Calculated properties

Calculations on CdMg<sub>6</sub>Pd<sub>4</sub>Si<sub>4</sub>Zn (space group Cm, #8) with LDA yield a D(E) averaged from about 0.4 eV below to about 0.4 eV above E<sub>F</sub> of 0.275 states/eV per atom. With LDA (VWN), we obtain for GeMo<sub>2</sub>Si<sub>3</sub> (space group P4/mmm, #123) a D(E) averaged from about 0.4 eV below to about 0.4 eV above E<sub>F</sub> of 0.159 states/eV per atom. With rMS-RPBEl, we obtain for a lithium-on-silicon substitution in Co<sub>3</sub>Si (space group P6<sub>3</sub>/mmc, #194) (dopant: Li, 25%) a D(E) averaged from about 0.4 eV below to about 0.4 eV above E<sub>F</sub> of 0.826 states/eV per atom, a spin polarization near the Fermi level of -57.79 %, a net spin magnetization integrated over the cell of 16.09 μB and a highest spin magnetic moment among all atomic sites of 1.675 μB. With optB88-vdW, we obtain for the neutral gold vacancy (site 1 of 2) in Au<sub>3</sub>Zr (space group Pmmn, #59) (32-site supercell) a D(E) averaged from about 0.4 eV below to about 0.4 eV above E<sub>F</sub> of 0.476 states/eV per atom.